Computed values

| compound | space group | functional | result |
|---|---|---|---|
| monoclinic Cs2 Cu2 F6 Ni1 | C2/m, #12 | r²SCAN+U | Cu–F nearest-neighbor distance 1.92 angstrom; Ni–F nearest-neighbor distance 2.02 angstrom; Cs–F nearest-neighbor distance 2.99 angstrom |
| triclinic C$_{13}$H$_{14}$N$_{2}$O$_{3}$S | P$\bar{1}$, #2 | r²SCAN+rVV10 | H–O nearest-neighbor distance 0.99 angstrom; H–N nearest-neighbor distance 1.02 angstrom; C–H nearest-neighbor distance 1.08 angstrom; C–O nearest-neighbor distance 1.23 angstrom; C–N nearest-neighbor distance 1.33 angstrom; minimum C–C interatomic distance 1.36 angstrom |
| tetragonal C$_{2}$H$_{3}$InO$_{5}$ | I$\bar{4}$2d, #122 | r²SCAN+rVV10 | H–O nearest-neighbor distance 0.97 angstrom; H–C nearest-neighbor distance 1.10 angstrom; C–O nearest-neighbor distance 1.26 angstrom; In–O nearest-neighbor distance 2.11 angstrom |
| rhombohedral Ag2 Br6 Hf1 | R$\bar{3}$, #148 | r²SCAN+rVV10 | Hf–Br nearest-neighbor distance 2.61 angstrom; Ag–Br nearest-neighbor distance 2.74 angstrom |
| tetragonal Ce2 Cu1 O2 Se2 | P4$_{2}$/nmc, #137 | DFT-r2SCAN | Ce–O nearest-neighbor distance 2.32 angstrom; Cu–Se nearest-neighbor distance 2.42 angstrom |
| trigonal Au8 Ba1 Bi3 | P3m1, #156 | DFT-r2SCAN | minimum Au–Au interatomic distance 2.84 angstrom; Au–Bi nearest-neighbor distance 3.11 angstrom; Ba–Au nearest-neighbor distance 3.36 angstrom |
| hexagonal In2 P1 Ti6 | P$\bar{6}$2m, #189 | DFT-r2SCAN | Ti–P nearest-neighbor distance 2.46 angstrom; Ti–In nearest-neighbor distance 2.85 angstrom |
| tetragonal Ga4 Pd1 Pt1 | P4/mmm, #123 | DFT-r2SCAN | Pd–Ga nearest-neighbor distance 2.56 angstrom; Pt–Ga nearest-neighbor distance 2.57 angstrom |
| monoclinic O6 Rb1 Tl1 V2 | C2/c, #15 | DFT-r2SCAN | V–O nearest-neighbor distance 1.63 angstrom; Rb–O nearest-neighbor distance 2.78 angstrom; Tl–O nearest-neighbor distance 2.80 angstrom |
| Zr6C2N | P-31m | DFT-r2SCAN | Zr–N nearest-neighbor distance 2.29 angstrom; Zr–C nearest-neighbor distance 2.30 angstrom |
| Sc4Pd2AgGa | R-3m | DFT-r2SCAN | Sc–Pd nearest-neighbor distance 2.84 angstrom; Sc–Ga nearest-neighbor distance 2.88 angstrom; Sc–Ag nearest-neighbor distance 2.90 angstrom |
| orthorhombic Al9 Y11 Zn4 | Cmmm, #65 | DFT-r2SCAN | minimum Al–Al interatomic distance 2.86 angstrom; Zn–Al nearest-neighbor distance 2.86 angstrom; Y–Zn nearest-neighbor distance 2.88 angstrom; Y–Al nearest-neighbor distance 3.13 angstrom |
| tetragonal As2 Ni7 Sb2 Zn1 | I4/mmm, #139 | DFT-r2SCAN | Ni–As nearest-neighbor distance 2.30 angstrom; minimum Ni–Ni interatomic distance 2.51 angstrom; Ni–Zn nearest-neighbor distance 2.51 angstrom; Ni–Sb nearest-neighbor distance 2.58 angstrom |
| trigonal Ba3 Mn1 O9 Ru2 | P$\bar{3}$m1, #164 | r²SCAN+U | Ru–O nearest-neighbor distance 1.91 angstrom; Mn–O nearest-neighbor distance 2.13 angstrom; Ba–O nearest-neighbor distance 2.85 angstrom |
| RaSe2 | C2/c | r²SCAN+rVV10 | minimum Se–Se interatomic distance 2.42 angstrom; Ra–Se nearest-neighbor distance 3.35 angstrom |
| TmAsSe | Pnma | DFT-r2SCAN | minimum As–As interatomic distance 2.56 angstrom; Tm–Se nearest-neighbor distance 2.85 angstrom |